DFT results

formula & space group & case & theory & remark & result \\
\hline
β-ZrNBr & - & interstitial Br (Br_i) & r2SCAN+rVV10 with HSE06 band edges & - & emission linewidth at room temperature for hole capture by the -1 charge state 0.34 eV \\
CsKZrS3 & C2/c & Tb on K's site & r2SCAN+rVV10 with HSE06 band edges & further charges may be stable & emission linewidth at room temperature for hole capture by the +1 charge state 0.41 eV \\
K2TiO3 & Cmcm & Ga on Ti's site & r2SCAN with HSE06 band edges & - & spectral width of the emission at room temperature (e⁻ capture, initial q = 0) 0.62 eV \\
ZnZrNb2O8 & P2 & Nb on Zr's site & r2SCAN with HSE06 band edges & - & emission linewidth at room temperature for hole capture by the 0 charge state 0.56 eV \\